DFT results

r2SCAN gives LaScRuO6 (P312) a magnetic moment of 0.22 μB/atom. HSE06 with spin-orbit coupling where it matters, over all directions gives BaZnBe2O4 (P-62c) (carriers: electrons) an electron effective mass of 0.57 m_e. r2SCAN gives wurtz-kesterite Li2ZnSnS4 a bulk modulus of 42 GPa. r2SCAN predicts that Ag2AuGa8 (C2/m) has a formation energy of 0.04 eV/atom. r2SCAN+U+rVV10 predicts that AlCrCl6 (C2) has a volume of 22.2 Å³/atom. r2SCAN+U predicts that Ba4MnRuO8 (Cmmm) has a magnetic moment of 0.00 μB/atom. r2SCAN+rVV10 gives a-Ga0.15Sb0.13Te0.72 (remark: a learned potential made the glass) a density of 5.65 g/cm³. HSE06 predicts that H on N's site in beta-Si3N4 (P63/m) (site 2c at 1/3 2/3 0.25) has a transition level above valence band (+2/0) of 2.04 eV, a transition level below conduction band (+2/0) of 3.73 eV, a transition level above valence band (0/-2) of 4.40 eV and a transition level below conduction band (0/-2) of 1.37 eV.